Computed values

At the rVV10 level, a free-standing 2D crystal of InAl2P3 (P3m1, No. 156) (thickness of 2 layers) shows a cleaving energy of 0.97 J/m2.